First-principles data

Task: estimate the DFT-r2SCAN result for orthorhombic Te2SO4F6 (P2_12_12_1, no. 19).
Answer: elastic constant (C44) 8.8 GPa, elastic constant (C55) 7.1 GPa and elastic constant (C66) 6.6 GPa

Task: estimate the r²SCAN+rVV10 result for Li2InAlTe4 (I-4).
Answer: elastic constant (C11) 40.2 GPa, elastic constant (C12) 20.9 GPa, elastic constant (C13) 26.0 GPa, elastic constant (C33) 41.7 GPa, elastic constant (C44) 19.1 GPa and elastic constant (C66) 14.8 GPa

Q: What does DFT-r2SCAN give for tetragonal AlZn7Ba2 (P-4m2, no. 115)?
A: The elastic constant (C11) is 88.9 GPa, the elastic constant (C12) is 13.3 GPa, the elastic constant (C13) is 37.3 GPa, the elastic constant (C33) is 51.4 GPa, the elastic constant (C44) is 27.9 GPa and the elastic constant (C66) is 1.3 GPa.

Q: What does DFT-r2SCAN give for Pd7Cu3 (C2/m)?
A: The elastic constant (C44) is 80.5 GPa, the elastic constant (C55) is 37.3 GPa, the elastic constant (C66) is 78.3 GPa, the elastic constant (C15) is 16.9 GPa, the elastic constant (C25) is 0.7 GPa and the elastic constant (C35) is -21.5 GPa.

Task: estimate the DFT-r2SCAN result for MgIn2O4 (P4122).
Answer: elastic constant (C11) 248 GPa, elastic constant (C12) 85.0 GPa, elastic constant (C13) 132 GPa, elastic constant (C33) 204 GPa, elastic constant (C44) 82.5 GPa and elastic constant (C66) 34.5 GPa

Q: What does DFT-r2SCAN give for rhombohedral AgYO2 (R-3m, no. 166)?
A: The elastic constant (C11) is 179 GPa, the elastic constant (C12) is 62.3 GPa, the elastic constant (C13) is 78.8 GPa, the elastic constant (C33) is 265 GPa, the elastic constant (C44) is 9.6 GPa and the elastic constant (C14) is -1.2 GPa.

Task: estimate the DFT-r2SCAN result for HfZrO4 (I41/a).
Answer: elastic constant (C16) 2.2 GPa

Q: What does DFT-r2SCAN give for ε-V4Ag2O11?
A: The elastic constant (C11) is 115 GPa, the elastic constant (C12) is 91.3 GPa, the elastic constant (C13) is 41.3 GPa, the elastic constant (C22) is 284 GPa, the elastic constant (C23) is 89.0 GPa and the elastic constant (C33) is 107 GPa.

Task: estimate the DFT-r2SCAN result for triclinic AgCaP3O9 (P-1, no. 2).
Answer: elastic constant (C44) 24.4 GPa, elastic constant (C55) 23.0 GPa, elastic constant (C66) 24.2 GPa, elastic constant (C14) 6.6 GPa, elastic constant (C15) 0.3 GPa and elastic constant (C16) -24.7 GPa

Task: estimate the DFT-r2SCAN result for monoclinic Au2Ca8N3 (C2/m, no. 12).
Answer: elastic constant (C46) -2.6 GPa

Task: estimate the DFT-r2SCAN result for tetragonal Al5RhHf (P4/mmm, no. 123).
Answer: elastic constant (C11) 241 GPa, elastic constant (C12) 45.7 GPa, elastic constant (C13) 77.5 GPa, elastic constant (C33) 247 GPa, elastic constant (C44) 75.4 GPa and elastic constant (C66) 60.6 GPa

Q: What does DFT-r2SCAN give for monoclinic GaFe3Mn (P2_1/m, no. 11)?
A: The elastic constant (C11) is 222 GPa, the elastic constant (C12) is 91.8 GPa, the elastic constant (C13) is 77.1 GPa, the elastic constant (C22) is 269 GPa, the elastic constant (C23) is 47.4 GPa and the elastic constant (C33) is 266 GPa.

Q: What does DFT-r2SCAN give for monoclinic CdCu2SiTeSe3 (Cm, no. 8)?
A: The elastic constant (C46) is -0.8 GPa.

Task: estimate the r²SCAN+rVV10 and r²SCAN result for Mg5Te4S (I-4m2).
Answer: elastic constant (C11) 66.3 GPa, elastic constant (C12) 26.0 GPa, elastic constant (C13) 36.6 GPa, elastic constant (C33) 47.7 GPa, elastic constant (C44) 19.5 GPa and elastic constant (C66) 10.2 GPa

Q: What does DFT-r2SCAN give for monoclinic Pt3RhNb4 (C2/m, no. 12)?
A: The elastic constant (C46) is -10.3 GPa.

Task: estimate the DFT-r2SCAN result for Sr4Cu3Ga (Pmm2).
Answer: elastic constant (C11) 51.9 GPa, elastic constant (C12) 26.7 GPa, elastic constant (C13) 23.4 GPa, elastic constant (C22) 38.3 GPa, elastic constant (C23) 24.2 GPa and elastic constant (C33) 30.3 GPa